{"compound": "Fe2O(PO4)", "space_group": "C2/c", "method": "r2SCAN+U", "NN P–O separation [Å]": 1.53, "NN Fe–O separation [Å]": 2.01}
{"compound": "Rb2CaPaSe4", "space_group": "P2/m", "method": "r2SCAN+rVV10", "NN Pa–Se separation [Å]": 2.84, "NN Ca–Se separation [Å]": 2.98, "NN Rb–Se separation [Å]": 3.37}
{"compound": "Tl2MnBr3F", "space_group": "Immm", "method": "r2SCAN+U+rVV10", "NN Mn–F separation [Å]": 2.03, "NN Mn–Br separation [Å]": 2.70, "NN Tl–Br separation [Å]": 3.30}
{"compound": "Li13P4N10Br3", "space_group": "Fm-3m", "method": "r2SCAN", "NN P–N separation [Å]": 1.57, "NN Li–N separation [Å]": 2.09, "NN Li–Br separation [Å]": 2.43}
{"compound": "Ce4OS6", "space_group": "P6_3mc", "method": "r2SCAN", "NN Ce–O separation [Å]": 2.36, "NN Ce–S separation [Å]": 2.78}
{"compound": "Rb4Dy3ScSe8", "space_group": "R-3m", "method": "r2SCAN+rVV10", "NN Sc–Se separation [Å]": 2.78, "NN Dy–Se separation [Å]": 2.86, "NN Rb–Se separation [Å]": 3.37}
{"compound": "RbAg2TeCl8", "space_group": "P-1", "method": "r2SCAN+rVV10", "NN Ag–Cl separation [Å]": 2.45, "NN Te–Cl separation [Å]": 2.55, "NN Rb–Cl separation [Å]": 3.28}
{"compound": "Rb4VS4", "space_group": "P4_2/nmc", "method": "r2SCAN+rVV10", "NN V–S separation [Å]": 2.23, "NN Rb–S separation [Å]": 3.35}
{"compound": "ordered Mg3In0.5Ga0.5", "space_group": "P4/mmm", "method": "r2SCAN", "NN Mg–Ga separation [Å]": 3.05, "nearest-neighbour Mg–Mg distance [Å]": 3.05, "NN Mg–In separation [Å]": 3.11}
{"compound": "Pd5Ag2Bi", "space_group": "I4/mmm", "method": "r2SCAN", "NN Pd–Ag separation [Å]": 2.81, "NN Pd–Bi separation [Å]": 2.85, "nearest-neighbour Pd–Pd distance [Å]": 2.85}
{"compound": "MgMn4S8", "space_group": "R-3m", "method": "r2SCAN", "NN Mn–S separation [Å]": 2.36, "NN Mg–S separation [Å]": 2.50}
{"compound": "Ni7GeAs2", "space_group": "I4/mmm", "method": "r2SCAN", "NN Ni–As separation [Å]": 2.34, "NN Ni–Ge separation [Å]": 2.49, "nearest-neighbour Ni–Ni distance [Å]": 2.49}
{"compound": "ordered Ba0.5Ca0.5S", "space_group": "P4/nmm", "method": "r2SCAN+rVV10", "NN Ca–S separation [Å]": 2.76, "NN Ba–S separation [Å]": 3.06}
{"compound": "Pt4AuZn5", "space_group": "P4/mmm", "method": "r2SCAN", "NN Pt–Zn separation [Å]": 2.64, "NN Au–Zn separation [Å]": 2.80}
{"compound": "TiNiB3", "space_group": "Cmcm", "method": "r2SCAN", "nearest-neighbour B–B distance [Å]": 1.74, "NN Ni–B separation [Å]": 2.06, "NN Ti–B separation [Å]": 2.34}
{"compound": "SrPr2Se4", "space_group": "I-42d", "method": "r2SCAN+rVV10", "NN Pr–Se separation [Å]": 3.00, "NN Sr–Se separation [Å]": 3.07}
{"compound": "SrPu(BO3)2", "space_group": "R-3", "method": "r2SCAN", "NN B–O separation [Å]": 1.38, "NN Pu–O separation [Å]": 2.25, "NN Sr–O separation [Å]": 2.54}
{"compound": "Mn3GaC2", "space_group": "P6_3/mmc", "method": "r2SCAN", "NN Mn–C separation [Å]": 1.93, "NN Mn–Ga separation [Å]": 2.68}
{"compound": "CsMnInBr4", "space_group": "P2_1/m", "method": "r2SCAN+U+rVV10", "NN Mn–Br separation [Å]": 2.48, "NN In–Br separation [Å]": 3.10, "NN Cs–Br separation [Å]": 3.54}
{"compound": "Rh2FeIn", "space_group": "Fm-3m", "method": "r2SCAN", "NN Rh–Fe separation [Å]": 2.69, "NN Rh–In separation [Å]": 2.69}
{"compound": "CaAg2F12", "space_group": "P-4m2", "method": "r2SCAN+rVV10", "NN Ag–F separation [Å]": 1.87, "NN Ca–F separation [Å]": 2.46}
{"compound": "MgCo2IrC", "space_group": "P4/mmm", "method": "r2SCAN", "NN Co–C separation [Å]": 1.93, "NN Ir–C separation [Å]": 2.00, "NN Mg–Ir separation [Å]": 2.72}
{"compound": "C10H10AuN2S8", "space_group": "P-1", "method": "r2SCAN+rVV10", "NN H–C separation [Å]": 1.09, "NN N–C separation [Å]": 1.31, "nearest-neighbour C–C distance [Å]": 1.39, "NN C–S separation [Å]": 1.71, "NN Au–S separation [Å]": 2.32}
{"compound": "LaY2Se4", "space_group": "Cmcm", "method": "r2SCAN+rVV10", "NN Y–Se separation [Å]": 2.79, "NN La–Se separation [Å]": 3.00}